compound & symmetry & theory & remark & result \\
\hline
Cu$_{3}$Cd$_{6}$In$_{3}$Sn$_{2}$S$_{14}$ & P1 & r²SCAN+rVV10, at 0 K, by one route & - & spontaneous polarisation 38.1 μC/cm² \\
Y$_{4}$O$_{4}$Se$_{3}$ & Amm2 & r²SCAN & - & spontaneous polarisation 4.3 μC/cm²; switching barrier upper bound 4.3 meV/atom; polar well depth upper bound 4.3 meV/atom; ideal switching field upper bound 16.6 MV/cm; non-polar reference's energy above the crystal 4.3 meV/atom \\
SnBaF4 & Amm2, No. 38 & r²SCAN & - & spontaneous polarisation 35.4 μC/cm²; switching barrier upper bound 49.6 meV/atom; polar well depth upper bound 49.6 meV/atom; ideal switching field upper bound 18.5 MV/cm; non-polar reference's energy above the crystal 49.6 meV/atom \\
Ca$_{2}$P$_{2}$O$_{7}$ & C2/m & r²SCAN & - & spontaneous polarisation 0.0 μC/cm² \\
ScIn$_{2}$AlO$_{6}$ & R3 & r²SCAN & - & spontaneous polarisation 83.8 μC/cm²; switching barrier upper bound 90.0 meV/atom; polar well depth upper bound 54.2 meV/atom; ideal switching field upper bound 51.3 MV/cm; non-polar reference's energy above the crystal 54.2 meV/atom \\
CsNdNb2O7 & Pmc21 & r²SCAN & 4f levels left out & spontaneous polarisation 21.4 μC/cm²; switching barrier upper bound 12.5 meV/atom; polar well depth upper bound 12.5 meV/atom; ideal switching field upper bound 9.4 MV/cm; non-polar reference's energy above the crystal 12.5 meV/atom \\